Formula & Symmetry & Method & Result \\
\hline
I2 La2 Tl1(0001) surface & R-3m & r2SCAN & surface energy 0.02 J/m2 \\
As1 Cu1 Mg1 P1 Y1 & Cm & MACE-MPA-0 (machine-learned potential) & shear modulus (Hill average) 38.73 GPa; Young's modulus (Hill average) 97.01 GPa; highest zone-centre vibration of the computed cell 330.7 cm⁻¹; energy of mixing from MgYCuP2 and MgYCuAs2 in the P3m1 structure -0.487 meV/atom; Poisson's ratio (Hill average) 0.253; longitudinal speed of sound in a polycrystal 4.995 km/s \\
Hg1 Lu3 N1 & Pm-3m & r2SCAN & field gradient Vzz (Lu) -30.6 ×10²¹ V/m²; field gradient's asymmetry (Lu) 0.00; quadrupole coupling size (Lu) 2583 MHz; highest NQR line (Lu) 554 MHz; field gradient Vzz (Hg) 0.00 ×10²¹ V/m²; field gradient Vzz (N) 0.00 ×10²¹ V/m² \\
Co2 K2 O6 Pa1 & P1 & r2SCAN+U & electron mass (at 15° from [110]) 7.2 m_e; electron mass (at 15° from a) 9.2 m_e \\